First-principles data

At the DFT-r2SCAN level, Zr2(PO4)2(SeO4) in Cc, monoclinic shows an n-type DOS effective mass of 2.2 m_0, a conduction band effective density of states Nc at room temperature of 8.3e+19 cm⁻³, a spacing of the two lowest CBs of 0.20 eV, a hole effective mass of 6.3 m_0, a m*_DOS,h of 6.9 m_0 and a valence-band effective DOS at room temperature of 4.5e+20 cm⁻³.

At the r²SCAN+rVV10 level, Cs2MgZnAs2 in Ibam shows an n-type DOS effective mass of 0.41 m_0, a conduction band effective density of states Nc at room temperature of 6.7e+18 cm⁻³, a spacing of the two lowest CBs of 0.72 eV, a hole effective mass of 0.66 m_0, a m*_DOS,h of 2.1 m_0 and a valence-band effective DOS at room temperature of 7.6e+19 cm⁻³.

At the r²SCAN+rVV10 level, CaSc2Po4 in P2/m shows an n-type DOS effective mass of 0.76 m_0, a conduction band effective density of states Nc at room temperature of 1.7e+19 cm⁻³, a spacing of the two lowest CBs of 0.10 eV, a hole effective mass of 0.29 m_0, a m*_DOS,h of 0.44 m_0 and a valence-band effective DOS at room temperature of 7.2e+18 cm⁻³.

According to r²SCAN+rVV10, Bi2Se3 in R-3c has an n-type DOS effective mass of 1.2 m_0, a conduction band effective density of states Nc at room temperature of 3.4e+19 cm⁻³, a spacing of the two lowest CBs of 0.46 eV, a hole effective mass of 0.28 m_0, a m*_DOS,h of 0.43 m_0 and a valence-band effective DOS at room temperature of 7.1e+18 cm⁻³. As measured, Bi2Se3 (R-3m) has a hole mass of 0.12 m_e.

At the r²SCAN+rVV10 level, RbKPdCl4 in Pmmm shows an n-type DOS effective mass of 1.7 m_0, a conduction band effective density of states Nc at room temperature of 5.7e+19 cm⁻³, a spacing of the two lowest CBs of 4.10 eV, a hole effective mass of 3.7 m_0, a m*_DOS,h of 7.8 m_0 and a valence-band effective DOS at room temperature of 5.5e+20 cm⁻³.

According to DFT-r2SCAN, Cd(SH)Cl in Pmn21 has an n-type DOS effective mass of 0.32 m_0, a conduction band effective density of states Nc at room temperature of 4.6e+18 cm⁻³, a spacing of the two lowest CBs of 2.36 eV, a hole effective mass of 0.87 m_0, a m*_DOS,h of 1.5 m_0 and a valence-band effective DOS at room temperature of 4.6e+19 cm⁻³.

At the DFT-r2SCAN level, CeMgSbN in P4/nmm shows an n-type DOS effective mass of 10 m_0, a conduction band effective density of states Nc at room temperature of 8.3e+20 cm⁻³, a spacing of the two lowest CBs of 0.00 eV, a hole effective mass of 0.47 m_0, a m*_DOS,h of 1.9 m_0 and a valence-band effective DOS at room temperature of 6.5e+19 cm⁻³.

At the r²SCAN+rVV10 level, Cs2PbUS4 in P2/m, monoclinic shows an n-type DOS effective mass of 3.9 m_0, a conduction band effective density of states Nc at room temperature of 1.9e+20 cm⁻³, a CB1–CB2 separation within the CBM spin channel of 0.09 eV, a hole effective mass of 2.6 m_0, a m*_DOS,h of 5.3 m_0 and a valence-band effective DOS at room temperature of 3e+20 cm⁻³.

According to r²SCAN+rVV10, CaLaAgTe3 in P21/m, monoclinic has an n-type DOS effective mass of 0.54 m_0, a conduction band effective density of states Nc at room temperature of 9.9e+18 cm⁻³, a spacing of the two lowest CBs of 0.27 eV, a hole effective mass of 0.62 m_0, a m*_DOS,h of 1.4 m_0 and a valence-band effective DOS at room temperature of 4.1e+19 cm⁻³.

At the DFT-r2SCAN level, CaMg2MnH8 in P-3m1, trigonal shows an n-type DOS effective mass of 3.2 m_0, a conduction band effective density of states Nc at room temperature of 1.4e+20 cm⁻³, a CB1–CB2 separation within the CBM spin channel of 2.43 eV, a hole effective mass of 4.1 m_0, a m*_DOS,h of 9.5 m_0 and a valence-band effective DOS at room temperature of 7.4e+20 cm⁻³.

According to r²SCAN+rVV10, Li6ZnI8 in Fm-3m, cubic has an n-type DOS effective mass of 0.39 m_0, a conduction band effective density of states Nc at room temperature of 6e+18 cm⁻³, a spacing of the two lowest CBs of 2.42 eV, a hole effective mass of 1.1 m_0, a m*_DOS,h of 7.3 m_0 and a valence-band effective DOS at room temperature of 5e+20 cm⁻³.

According to r²SCAN+rVV10, CsHBrCl in Ima2, orthorhombic has an n-type DOS effective mass of 0.43 m_0, a conduction band effective density of states Nc at room temperature of 7e+18 cm⁻³, a spacing of the two lowest CBs of 0.63 eV, a hole effective mass of 2.3 m_0, a m*_DOS,h of 3.3 m_0 and a valence-band effective DOS at room temperature of 1.5e+20 cm⁻³.